Simulation summary

formula & symmetry & functional & result \\
\hline
HfReOs & Imma & DFT-r2SCAN & cell volume (Z = 4) 201.8 Å³; volume per atom 16.82 Å³ \\
Ba$_{2}$GaGeN & P2$_{1}$/m & DFT-r2SCAN & cell volume (10 atoms) 282.1 Å³; volume per atom 28.21 Å³ \\